Simulation summary

[PBE] Cs3Bi2I6Cl3 [P-3m1]: unit-cell volume = 636.3 Å³, number of formula units Z = 1
[r2SCAN+rVV10] GaKSe₃ [P1, #1]: unit cell volume = 289.9 Å³, number of atoms in the cell = 10